With r2SCAN+U, we obtain for monoclinic Mn3Cr3Sn2O16 in Cm an occupation n_5p per Sn atom of 0.8, a barycentre of the filled part of the Sn 5p band referenced to the valence band edge Ev of -5.03 eV, an occupation n_2p per O atom of 4.9 and a barycentre of the filled part of the O 2p band referenced to the valence band edge Ev of -3.42 eV.